Cu₂MnO₆Te (R3, rhombohedral) was studied in GGA-PBEsol (remark: doubtful: the result may have an error that comes from the set-up or the analysis), where its shortest distance from Mn to its first shell of neighbours equals 1.898 Å.